With r2SCAN+SOC, we obtain for ScNi₄Pt (space group F4̄3m, #216) an orbital magnetic moment of scandium with spins along the a axis of -0.003 μ_B, an orbital magnetic moment of nickel with spins along the a axis of 0.025 μ_B and an orbital magnetic moment of platinum with spins along the a axis of 0.067 μ_B.
Calculations on AuGeTe₂ (space group Pmm2, #25) with r2SCAN+rVV10 yield a ρλ figure of merit along the worst transport axis of 15.7 ×10⁻¹⁶ Ω m².
With r2SCAN+SOC, we obtain for p-type conduction in diantimony triselenide (Sb₂Se₃) (space group Fdd2, #43) (remark: The undoped crystal's own electrons and holes change the coefficient by 10 μV/K or more up to 10¹⁸ per cm³ at 300 K, up to 10¹⁹ at 600 K and up to 10²⁰ at 900 K, and the second set's often at heavier doping and lower temperature too. Those values, of which some even have their sign reversed, hang on the gap, and on giving electrons and holes the same relaxation time. r2SCAN usually makes a gap too narrow. HSE06 gives these bands a gap of 0.39 eV) a peak relaxation-time-normalized power factor at 300 K of 19 ×10¹⁰ W/(m K² s), a peak relaxation-time-normalized power factor at 600 K of 49 ×10¹⁰ W/(m K² s) and a peak relaxation-time-normalized power factor at 900 K of 70 ×10¹⁰ W/(m K² s).
With r2SCAN, we obtain for LaRh₂Sn (space group R3̄m, #166) an Im ε_inter at ħω = 3 eV of 13 and an Im ε_inter at ħω = 5 eV of 6.1.